First-principles data

* Li3FeSiO5 (space group Pna21): r²SCAN+U volume of the unit cell 411.2 Å³, number of formula units Z 4
* trigonal SnSi6C (space group P3m1): DFT-PBEsol unit-cell volume 151.9 Å³, number of atoms in the cell 8
* hexagonal PbTe (space group P63/mmc): revTPSS unit cell volume 138.7 Å³, number of formula units Z 2
* cubic Ac2VReO6 (space group Fm-3m): DFT-r2SCAN cell volume (40 atoms) 519.2 Å³, volume per atom 12.98 Å³
* cubic YPt5 (space group F-43m): MACE-MPA-0 (machine-learned potential) volume of the conventional unit cell (24 atoms) 422.9 Å³
* monoclinic KFeO2 (space group Cc): r²SCAN+U cell volume (Z = 8) 505.3 Å³
* Pt2Ni4AlGe5 (space group I4/mmm): r²SCAN+rVV10 volume of the conventional unit cell 319.3 Å³, number of atoms in the cell 24
* orthorhombic IrTaO4 (space group Cmmm): DFT-r2SCAN conventional cell volume (12 atoms) 135.5 Å³, volume per atom 11.29 Å³
* cubic SrCaHfTiO6 (space group F-43m): SevenNet-l3i5 (machine-learned potential) unit-cell volume 519.0 Å³, number of formula units Z 4
* trigonal TlHgInBr6 (space group P312): DFT (LDA) volume of the unit cell 284.7 Å³, number of formula units Z 1
* rutile-type ZrO2: DFT-PBEsol conventional cell volume 76.40 Å³, number of formula units Z 2, volume per atom 12.73 Å³
* cubic Ag2VNbO6 (space group Fm-3m): DFT-PBEsol cell volume V 453.9 Å³, number of formula units Z 4